La2ZrS5 (Pnma) / r2SCAN meta-GGA / net moment per formula unit: 0.00 μB
CrAs (P4/nmm) / r2SCAN+rVV10 (remark: the magnetic order is undecided) / total magnetic moment per formula unit: 0.00 μB
orthorhombic potassium lanthanum indium nitride (KLa5In2N2) (Pmma, No. 51) / DFT (PBE) / total magnetic moment: 0.00 μB per formula unit
cubic Cs2F6Te (Fm-3m, No. 225) / HSE06 hybrid DFT / magnetic moment: 0.00 μB per formula unit
rhombohedral Cl2Hf2LiN2 (R-3m, No. 166) / r2SCAN meta-GGA / total spin moment: 0.00 μB/formula unit
monoclinic terbium orthoniobate (C2/c, No. 15) / r2SCAN meta-GGA (remark: 4f moments left out) / magnetic moment: 0.00 μB/formula unit
monoclinic intermetallic CoPd5 (C2/m, No. 12) / OFR2 / magnetic moment per formula unit: 3.75 μB
Ba5Si (C2/m) / r2SCAN meta-GGA / total magnetic moment: 0.00 μB per formula unit
hexagonal calcium gold phosphide (CaAu3P2) (P63/mmc, No. 194) / DFT (PBEsol) / total spin moment: 0.00 μB per formula unit
orthorhombic nickel(II) tellurite (Pnma, No. 62) / r2SCAN+U / net moment per formula unit: 0.00 μB
tetragonal cesium rhodium fluoride (Cs2RhF5) (P4/mmm, No. 123) / r2SCAN+rVV10 / magnetic moment: 0.00 μB per formula unit
hexagonal vanadium(IV) selenide (P63mc, No. 186) / BEEF-vdW (remark: another spin order may be lower) / magnetic moment: 0.82 μB per formula unit
monoclinic Mn2O7SiTe (Cm, No. 8) / SCAN (remark: another spin order may be lower) / net magnetic moment: 8.00 μB/formula unit
tetragonal intermetallic MnNi3Pt (I4mm, No. 107) / DFT (PBEsol) (remark: not the ground state) / net magnetic moment: 3.98 μB per formula unit
stannite-type copper cobalt tin selenide / r2SCAN meta-GGA / magnetic moment: 0.00 μB/formula unit
monoclinic potassium copper sulfide (K3Cu4S4) (C2/m, No. 12) / r2SCAN+rVV10 / net magnetic moment: 0.00 μB/formula unit
Cd2P2Se6 (R-3) / rev-vdW-DF2 / total spin moment per formula unit: 0.00 μB
orthorhombic intermetallic Y2Rh3AuHg2 (Cmmm, No. 65) / r2SCAN+rVV10 / magnetic moment: 0.00 μB per formula unit
orthoferrite YbFeO3 (Pnma) / DFT (PBE) / magnetic moment: 3.76 μB/formula unit
Co2TiGe (Fm-3m) / r2SCAN meta-GGA / net magnetic moment: 2.0 μB/formula unit
rhombohedral iron triiodide (R-3, No. 148) / r2SCAN+rVV10 / net magnetic moment: 0.00 μB per formula unit
orthorhombic intermetallic GdFe4Ga2 (Pnnm, No. 58) / PBE+U / total spin moment: 0.43 μB per formula unit
NdNi2Si2 (I4/mmm) / r2SCAN meta-GGA (remark: 4f moments left out) / net moment per formula unit: 0.00 μB
monoclinic cesium scandium oxide (CsScO2) (P21/c, No. 14) / r2SCAN meta-GGA / total spin moment: 0.00 μB per formula unit